Calculated properties

Na3FeAs2 in #72 / r2SCANh / theoretical band gap: 1.39 eV
Mg4Au5Bi in #123 / DFT-r2SCAN / avg. Bader charge (Mg): 1.63 e / avg. Bader charge (Au): -1.37 e / avg. Bader charge (Bi): 0.34 e
Ba2LaAg5Se6 in #12 / HSE06 + spin-orbit coupling / intrinsic S(900 K) along the σ_max axis: -406 μV/K / Seebeck coeff. (intrinsic, 2nd most conductive direction, 900 K): -714 μV/K / Seebeck coeff. (intrinsic, 3rd most conductive direction, 900 K): 599 μV/K
LaMnTiSi2 in #119 / DFT-r2SCAN (remark: doubtful) / bulk modulus B0: 92 GPa
KNaBeH4 in #173 / DFT-r2SCAN / average electron effective mass: 1.00 mₑ
CaYCuTe2Se in #63, free holes / HSE06 + spin-orbit coupling / peak relaxation-time-normalized power factor at 300 K: 4.5 ×10¹⁰ W/(m K² s) / peak relaxation-time-normalized power factor at 600 K: 14 ×10¹⁰ W/(m K² s) / peak relaxation-time-normalized power factor at 900 K: 25 ×10¹⁰ W/(m K² s)
SiB2C4SOClF27(1-11) slab in #1 / r2SCAN+D4 / surface energy: 0.07 J m-2
C20H16N2O8 in #2 / r2SCAN+rVV10 shifted to the HSE06 gap / optical absorption edge at 1 μm⁻¹ (direct transitions only): 2.79 eV / theoretical offset of the absorption onset above the band gap: 0.12 eV / optical absorption edge at 10 μm⁻¹ (direct transitions only): 2.90 eV / 589 nm absorption coefficient due to k-conserving transitions: 0.00 per μm / ideal PCE at 0.5 μm absorber thickness (direct transitions only): 6.5 %
TiNi9Ge2 in #123 / DFT-r2SCAN / bulk modulus B0: 214 GPa
NbO(AsO4) in #85 / DFT-r2SCAN / average phonon frequency of the Nb atoms: 261 cm⁻¹ / average phonon frequency of the As atoms: 339 cm⁻¹ / average phonon frequency of the O atoms: 466 cm⁻¹
Rb2LiFeAs2 in Ibam / r2SCAN+rVV10 / energy above hull (E_hull): 0.0 meV atom⁻¹ / cohesive energy Ec: 2.95 eV/atom / density ρ: 4.16 g/cm³
Sc2Se3 in #148 / r2SCAN + spin-orbit coupling / valence-band spin-orbit splitting ΔSO: 0.43 eV / spin-orbit-induced spin splitting in the valence band: 0.00 meV / k-linear spin-splitting coefficient of the valence band: 0.00 eV Å / conduction-band spin splitting: 0.00 meV / k-linear conduction-band spin-splitting coefficient: 0.00 eV Å
Mg4Zn3CdSe8 in #5, +4.5% uniaxial strain along [001] / DFT-PBEsol / average electron effective mass: 0.14 mₑ
NbGa in #65 / DFT-PBEsol / lowest optical phonon frequency at Γ (imaginary shown as negative): 76.65 cm⁻¹ / electron-phonon interaction constant lambda: 0.473 / electronic MFP λe (T = 300 K): 7.926 nm
Cu2MoO4 in #70, tantalum incorporated on the molybdenum sublattice (Ta_Mo) / r2SCAN with HSE06 band edges / number of unpaired electrons in the 0 charge state: 1 / number of unpaired electrons in the -1 charge state: 0.00
CrMnB3 in Cmcm / r2SCAN, harmonic / maximum phonon wavenumber at the r2SCAN level: 960 cm⁻¹ / lowest wavenumber of the cell-doubling phonons calculated with r2SCAN (negative if imaginary): 98 cm⁻¹ / r2SCAN first phonon gap ω_top/ω_bottom (no gap = 1): 1.23 / volumetric lattice heat capacity CV/V at 298 K from r2SCAN harmonic phonons: 3.345 MJ/(m³·K)
LaMg8Ag4 in #139 / DFT-r2SCAN / modulus of rigidity: 22.4 GPa / E-modulus: 59.3 GPa / Poisson's ratio: 0.32 / density ρ: 4.61 g/cm³ / modulus of hydrostatic compression: 55.7 GPa / universal anisotropy factor AU: 1.2
Ti6Ir5Zn in #12 / DFT-r2SCAN / Re εr at 633 nm wavelength: 5.4 / imaginary relative permittivity (2nk) at 633 nm: 28
chalcostibite CuSbS2 in #62 / rev-vdW-DF2 / density ρ: 4.96 g/cm³ / formation energy ΔEcp relative to the most competing phases: 0 meV atom⁻¹; vs experimental value: density = 4.95 g/cm³ (chalcostibite)
Sc2Al2Si11C11O6 in #156 / r2SCAN+rVV10 / density ρ: 3.36 g/cm³ / formation energy ΔEcp relative to the most competing phases: 86 meV atom⁻¹ / cohesive energy Ec: 6.61 eV/atom
LaZn3Si in #42 / MACE-MPA-0 (machine-learned potential) / cell volume per atom: 19.2 Å³/atom
Ti4AgIn(001) slab in #65 / DFT-r2SCAN / surface energy: 1.90 J m-2
a-ZrTiSiHfOx (Zr:Ti:Si:Hf = 58:26:11:5) / r2SCAN with HSE06's shift (remark: a learned potential made the glass) / theoretical Tauc optical gap: 4.460 eV / n at 633 nm: 2.158
SnPtTe4 in #74 / DFT-r2SCAN / cell volume per atom: 31.9 Å³/atom
SiPN3 in #4 / r2SCAN shifted to the HSE06 gap / index of refraction at 8° to the a-axis for a wavelength of 589 nm: 1.93 / n (E ∥ b, λ = 589 nm): 1.95 / 589 nm index of refraction with vibration direction nearly normal to (001): 2.03
MgScSe2 in P4/mmm / RPA@r2SCAN (remark: doubtful: it includes the strain energy of another functional's geometry) / ΔHf: -1.56 eV/atom
Ba(AsF6)2 in #1, hydrogen interstitial defect (H_i) / r2SCAN+rVV10 with HSE06 band edges / trap level Et − Ev (1-/1+): 5.08 eV / trap depth Ec − Et (1-/1+): 2.97 eV
TiRuGe in #46, mobile electrons / HSE06 + spin-orbit coupling / thermopower S with 1e+18 carriers/cm³ at 600 K: 4 μV/K / thermopower S with 1e+19 carriers/cm³ at 600 K: 4 μV/K / thermopower S with 1e+20 carriers/cm³ at 600 K: 4 μV/K / thermopower S with 1e+21 carriers/cm³ at 600 K: -5 μV/K
MnCu2SnTe3Se in Cm / DFT-HSE06 (remark: doubtful) / theoretical band gap: 0.64 eV
HfFe4Au in F-43m / DFT-r2SCAN / ΔHf: -0.15 eV/atom
SnGe3O8 in Immm, at 300 K / DFT-r2SCAN / 100 × F_cubic/F_harmonic at classical thermal displacements: 11 / percent of heat-carrying phonon scattering due to four-phonon processes: 4 / wave-like tunneling share of κL in percent: 2
ZrBr2 in #2 / r2SCAN+rVV10 / elastic constant C11: 48.6 GPa / elastic constant C12: 14.1 GPa / elastic constant C13: 13.0 GPa / elastic constant C22: 65.3 GPa / elastic constant C23: 12.3 GPa / elastic constant C33: 58.2 GPa